Simulation summary

Fm-3m Ag(110) on I-42d ZnGeAs2(101), fit 2; r2SCAN+rVV10 (remark: this method failed a lab check: work of separation); work of separation 1.11 J/m²
Pb (001) on a MgO (001) substrate; r2SCAN+rVV10 (remark: this method failed a lab check: a work of adhesion's change between two substrates); work of separation 0.370 J/m²; work of adhesion (at most twice the metal's surface energy) 0.371 J/m²; contact angle 102 degrees [experiment: Pb on MgO: work of adhesion 0.57 J/m² ((100) face, solid metal particles, ultrahigh vacuum, adsorption calorimetry)]
CuAu (101) on a MoN-ended MoN (11−20) substrate; r2SCAN+rVV10; work of separation 2.78 J/m²; work of adhesion (at most twice the metal's surface energy) 2.78 J/m²; contact angle 12 degrees; spacing 2.07 Å
SrCl2O4 (2L); r2SCAN+rVV10; work of separation 0.309 J/m²; shear stiffness 31.8 GPa/nm; gap between the layers' outermost nuclei 1.762 Å
Pnma Ba3GeO (010)/P63/mmc TlInS2 (10-10) interface; r2SCAN+rVV10; work of separation 1.06 J/m²; shortest distance across 2.34 Å
R-3m LiPb (11-20)/P63/mmc Ru (0001) interface; r2SCAN+rVV10; work of separation 2.52 J/m²; shortest distance across 2.65 Å; contact potential -1.28 eV
Cmcm CaSO4 (001)/I4/mmm Li2CN2 (101) interface; r2SCAN+rVV10; work of separation 0.60 J/m²; shortest distance across 1.92 Å; interface dipole 0.87 eV
Pm-3m AuZn (111)/P-3m1 HfTe2 (0001) interface; r2SCAN+rVV10; work of separation 0.635 J/m²; shortest distance across 2.87 Å; contact potential -0.177 eV
R-3m LaSb5O12 (10-11)/Pnma Ca2GeO4 (101) interface; r2SCAN+rVV10; work of separation 1.43 J/m²; shortest distance across 2.05 Å; interface dipole 3.32 eV
Pm-3m NiAl (110)/Pnma LaLuO3 (100) interface; r2SCAN+rVV10 (remark: this method failed a lab check: work of separation); work of separation 1.65 J/m²
P3121 BaZnO2 (0001)/P63/mmc MoTe2 (0001) interface; r2SCAN+rVV10; work of separation 0.457 J/m²; shortest distance across 2.81 Å; interface dipole 0.112 eV
Cr(110) on Ta3N5(110) (pseudobrookite structure); r2SCAN+rVV10 (remark: this method failed its lab check); work of separation 2.48 J/m²; work of adhesion (at most twice the metal's surface energy) 2.48 J/m²; contact angle 102 degrees